Simulation summary

Compound & Space group & Theory & Optical absorption coefficient for vertical transitions at a wavelength of 589 nm [per μm] & Ideal PCE at 0.5 μm absorber thickness (direct transitions only) [%] \\
\hline
Sr3AsCl3 & Pm-3m, No. 221 & r2SCAN+rVV10 shifted to the HSE06 gap & 0.00 & 13.9 \\
Rb2NpNbO6 & Fm-3m, No. 225 & r2SCAN shifted to the HSE06 gap & 0.00 & 4.5 \\
Nd3Au3Sb4 & I-43d & r2SCAN+rVV10 shifted to the HSE06 gap & 76 & 22.3 \\
pyrite-type PtO2 & - & r2SCAN shifted to the HSE06 gap & 22 & 22.3 \\